First-principles data

MS2 gives C15 Co₂Hf in Fd-3m, no. 227 a spin moment of Hf of 0.08 μB and a spin moment of Co of 0.96 μB.
r²SCAN gives a Ti₈BiO₇(010) slab in Cmmm, no. 65 (2 O termination above 2 Ti) a work function of 4.16 eV.
r²SCAN gives a nearest-neighbor Liᵢ–Mg_Ga pair in zinc-blende gallium monoarsenide in F-43m, no. 216 a binding energy (positive if they attract) (Mg_Ga(-1) + Li_i(+1) → Mg_Ga–Li_i(0)) of 0.35 eV.
r2SCAN+rVV10 gives InSb₂Se in Cm, no. 8 an elastic constant (C46) of -1.2 GPa.
r²SCAN predicts that orthorhombic nickel monogermanide in Pnma, no. 62 (-3% equibiaxial strain in (001), other strain components zero) has a mean distance to the nearest neighbour of 2.289 Å, a shortest distance from Ni to its first shell of neighbours of 2.289 Å and a longest distance from Ni to its first shell of neighbours of 2.796 Å.
r²SCAN gives LaGeS in P4/nmm a density of states within about 0.2 eV of the Fermi level of 0.408 states/eV per atom, a Drude plasma energy (mean over directions) of 5.121 eV, a Drude plasma energy (in the basal plane) of 6.230 eV, a Drude plasma energy (along c) of 1.022 eV, a resistivity times mean free path, ρλ (mean over directions) of 17.07 10⁻¹⁶ Ω m² and a resistivity times mean free path, ρλ (in the basal plane) of 11.72 10⁻¹⁶ Ω m².
r²SCAN gives AgMgSc₄ in P4/mmm, no. 123 a bulk modulus of 60 GPa.
r2SCAN+rVV10 gives Rb3NaCe3Se8 in R-3m an electron density of states mass of 47 m_e, an effective density of conduction states at 300 K of 8e+21 per cm³, a distance to the next conduction band of 0.00 eV, a hole mass of 3.6 m_e, a hole density of states mass of 5.8 m_e and an effective density of valence states at 300 K of 3.5e+20 per cm³.
HSE06 + SOC predicts that conduction electrons in Zn₆VO₁₆P₃ in P1, no. 1 (remark: The electrons are so heavy that they may hop rather than move in bands, which the calculation assumes) has a Seebeck coefficient at 900 K (doping 1e+18 per cm³) of -778 μV/K, a Seebeck coefficient at 900 K (doping 1e+19 per cm³) of -579 μV/K, a Seebeck coefficient at 900 K (doping 1e+20 per cm³) of -380 μV/K and a Seebeck coefficient at 900 K (doping 1e+21 per cm³) of -176 μV/K.
r²SCAN predicts that In₄Rh₅Sc in P4/mmm, no. 123 has a volume of 16.4 Å³/atom.
HSE predicts that MgSc6HfN8 in C2/m has a computed widest gap near the Fermi level of 1.217 eV and a computed gap between filled and empty levels of 1.217 eV.
r²SCAN predicts that IrRh₃Y₂Ge₄ in P-4m2, no. 115 has an interband ε2 (0.5 eV) of 43, an interband ε2 (0.75 eV) of 37, an interband ε2 (1 eV) of 27, an interband ε2 (1.25 eV) of 22, an interband ε2 (1.5 eV) of 18 and an interband ε2 (2 eV) of 16.